AM05 gives SrMg₂Sn₄ [P1̄, #2] an electronic density of states near the Fermi level (within about 0.4 eV) of 0.405 states/eV per atom.
M11-L predicts that a neutral native Pt interstitial (Ptᵢ) in ZrPt₅As [P4/mmm, #123] (simulation box of 28 atoms) has an electronic density of states near the Fermi level (within about 0.4 eV) of 0.336 states/eV per atom.